Simulation summary

r2SCAN+rVV10 predicts that Rb2S3 (space group Cmc21) has a formation energy per atom of -1.0 eV/atom. r2SCAN+rVV10 predicts that zirconium tetrafluoride (space group C2/m) (no spin) has a calculated minimum direct band gap of 6.24 eV.